With rev-vdW-DF2, we obtain for AgNCO (Pm) a unit-cell volume of 109.7 Å³ and a number of formula units Z of 2.
Calculations on Lu3TlC (#221) with LAK yield a unit cell volume (5 atoms) of 111.9 Å³ and a volume per atom of 22.38 Å³.
Calculations on Mg2BeAsN (#123) with DFT (r2SCAN) yield a cell volume V (5 atoms) of 65.25 Å³.
With DFT (PBEsol), we obtain for Mg2Pb2ZnSe5 (#44) a unit-cell volume of 596.5 Å³ and a number of atoms in the cell of 20.
With PET-OMat-S+D3(BJ) (machine-learned potential), we obtain for zinc-blende InP (F-43m) a unit-cell volume (8 atoms) of 204.5 Å³.
With MACE-MPA-0 (machine-learned potential), we obtain for Sn2P (#141) a unit cell volume of 291.9 Å³, a number of formula units Z of 4 and a volume per atom of 24.33 Å³.
Calculations on TiSnO4 (Cmmm) with PET-OMat-S (machine-learned potential) yield a unit cell volume of 140.0 Å³, a number of atoms in the cell of 12 and a volume per atom of 11.67 Å³.
With DFT (PBEsol), we obtain for Mg2ZrTiO6 (R3) a unit cell volume (hexagonal axes, 30 atoms) of 323.9 Å³.
With DFT (PBEsol), we obtain for Pt3Pd2 (#139) a volume of the unit cell of 148.0 Å³ and a number of formula units Z of 2.
Calculations on SrSnS2 (#38) with rev-vdW-DF2 yield a unit cell volume (8 atoms) of 203.5 Å³.
Calculations on SnPb5Si2 (#82) with HSE12s yield a unit-cell volume (16 atoms) of 548.5 Å³.
With MACE-MPA-0 (machine-learned potential), we obtain for Sr2TiNbO6 (#123) a cell volume (Z = 1) of 129.7 Å³.